Calculated properties

[HSE06] Ho₂O₃ (space group C2/m, monoclinic) (remark: 4f levels left out): calculated band gap E_g = 5.7 eV [experiment: Ho2O3 (Ia-3): band gap 5.3 eV]